Simulation summary

Task: estimate the r²SCAN result for CaO6 (space group #70).
Answer: formation energy -0.75 eV atom⁻¹

Q: What does PET-OMAD-S (machine-learned potential) give for AuPd2In (space group #164)?
A: The formation energy is -0.22 eV atom⁻¹.